DFT results

| compound | symmetry | functional | distance to the next valence band [eV] |
|---|---|---|---|
| C₁₀H₁₂N₂O₆S₂ | P2₁/c | r2SCAN+rVV10 | 0.22 |
| ErInMgS₄ | Imma | r2SCAN meta-GGA | 0.00 |
| C₃La₂N₆ | C2/m | r2SCAN meta-GGA | 0.33 |
| ordered Rb₀.₅Li₀.₅Te₀.₅S₁.₅ | Cmcm | r2SCAN+rVV10 | 0.58 |
| In2SnTe4 | I-4 | r2SCAN+rVV10 | 0.70 |
| Na2PbHfTe4 | P2/m | r2SCAN+rVV10 | 0.27 |
| CsLiAc2S4 | Cmcm | r2SCAN+rVV10 | 0.00 |
| Ba2CaSeO6 | Fm-3m | r2SCAN meta-GGA | 0.00 |
| MgO₅Te₂ | Pbcn | r2SCAN meta-GGA | 0.31 |
| AgGaCr2O8·2H2O | P-1 | r2SCAN meta-GGA | 0.68 |
| InSTeY | R3m | r2SCAN+rVV10 | 0.93 |
| Sr2InReN4 | P-1 | r2SCAN meta-GGA | 0.19 |
| antifluorite K₂Po | - | r2SCAN+rVV10 | 0.00 |
| MgSe₇Y₄ | Cm | r2SCAN+rVV10 | 0.30 |
| B₂O₆SrTi | R-3 | r2SCAN meta-GGA | 0.17 |
| GaRh₂SbTa₂ | I-42d | r2SCAN meta-GGA | 0.00 |
| SrAsH | R3m | r2SCAN meta-GGA | 0.00 |
| ordered Mg₀.₅Hg₀.₅SO₄ | C2/m | r2SCAN meta-GGA | 0.22 |
| CsBC2F8 | P21/m | r2SCAN meta-GGA | 0.00 |
| Sr2ScAlTe5 | Cmc21 | r2SCAN+rVV10 | 0.00 |
| CaN₃Re | C2/c | r2SCAN meta-GGA | 0.00 |
| C6H5ClIN | P212121 | r2SCAN+rVV10 | 0.00 |
| C6H16AuBF4N4 | C2/c | r2SCAN+rVV10 | 1.18 |
| Cl₆NaSrTl | P-31c | r2SCAN+rVV10 | 0.00 |
| ILi₂Na₃O₆ | C2/m | r2SCAN meta-GGA | 0.10 |
| NdRbSeTe | R3m | r2SCAN+rVV10 | 0.00 |
| monoclinic Al₃B₄NdO₁₂ | C2/c | r2SCAN meta-GGA | 0.00 |
| Br₆Cs₂GeMg | Fm-3m | r2SCAN+rVV10 | 0.44 |
| delafossite CuO₂Y | R-3m | r2SCAN meta-GGA | 0.18 |
| AuIrSe4 | P2/m | r2SCAN meta-GGA | 0.63 |
| Li₆O₇Zr₂ | C2/c | r2SCAN meta-GGA | 0.00 |
| Br₃CaTl | Cmcm | r2SCAN+rVV10 | 0.03 |